Computed values

1. Li2PuPN (space group I4/mcm): r2SCAN meta-GGA 2p-projected electron count per N site in the occupied bands 4.0, centre of gravity of the occupied N 2p states with respect to the top of the valence band -2.70 eV
2. Ga3AlSe3S (space group P3m1): r2SCAN+rVV10 computed bandgap 1.37 eV
3. In₄Ag₄Sr₃ (space group Immm, orthorhombic), (100) surface, In4Ag4Sr3-terminated, with In4Ag4Sr3 beneath: r2SCAN meta-GGA surface formation energy 0.76 J/m^2
4. Pt₃Pd₃Co (space group R3m, rhombohedral): SevenNet-0 (machine-learned potential) elastic modulus C44 42.52 GPa, Hill-averaged Poisson ratio 0.356, longitudinal wave speed c_L in a polycrystal 4.095 km s⁻¹, S-wave velocity of the polycrystalline material 1.937 km s⁻¹, Debye temperature from elastic constants 263.1 K
5. AgRb₂AsS₄ (space group P1̄, triclinic): r2SCAN+rVV10 shifted to the HSE06 gap computed energy difference ΔE (absorption onset minus band gap) 0.16 eV, absorption threshold for vertical transitions at α = 10 μm⁻¹ 3.23 eV, direct absorption coefficient at 589 nm 0.00 per μm, photovoltaic efficiency limit of a 0.5 μm film from direct optical transitions 6.3 %
6. LiFeAsO₅H (space group P1̄, triclinic): r2SCAN+U antiferromagnetic ordering temperature 86 K, MFA critical temperature T_c 182 K, Curie–Weiss θ -202 K, bandwidth of spin-wave excitations 20 meV, fastest spin-wave speed 9.7 km s⁻¹, lowest magnon propagation speed 2.3 km s⁻¹
7. Li₃SbSe₄ (space group I4̄2m, tetragonal): r2SCAN+rVV10 formation energy -0.88 eV atom⁻¹
8. AlY₂ (space group Pnma, orthorhombic): r2SCAN meta-GGA wavelength of the dip in reflectivity 470 nm, dip reflectance 46 %
9. TiCa₃OS₄ (space group P1̄, triclinic): r2SCAN meta-GGA ρ 2.82 g/cm3, formation energy with respect to competing phases 62 meV atom⁻¹, cohesion energy 5.23 eV atom⁻¹
10. PtS₂ (space group R3̄m, rhombohedral), S vacancy defect (VS): r2SCAN+rVV10 with HSE06 band edges ZPL (h⁺ capture at q = -1) 1.34 eV, relaxation energy E_rel (hole capture, initial charge -1) 0.20 eV, avg. phonon energy (h⁺ capture at q = -1) 28 meV, lower limit of the Huang-Rhys parameter for hole capture at q = -1 7.2, classical activation barrier to radiationless hole capture at a centre of charge -1 1.61 eV, luminescence peak if a centre of charge -1 captures a hole radiatively 1.14 eV
11. FeTeO₃F (space group P2₁/c, monoclinic), (001) surface, F-terminated, with FeO beneath, from the bulk band edges: HSE06 hybrid DFT VBM depth below vacuum 9.18 eV
12. CaP₂O₆ (space group Cc, monoclinic), substitutional Na impurity at the Ca site (NaCa), Wyckoff position 4a (0, 0.05, 0): r2SCAN with HSE06 band edges (remark: further charges may be stable) ZPL position for electron capture by a center of charge 0 5.68 eV, structural relaxation energy after a defect of charge 0 captures an electron 1.64 eV, average phonon energy for electron capture in charge state 0 93 meV, Huang–Rhys factor S (lower bound, electron capture, q = 0) 17.7, configuration-coordinate crossing-point barrier for electron capture by the 0 charge state 2.48 eV, emission maximum assuming radiative electron capture by a center of charge 0 4.04 eV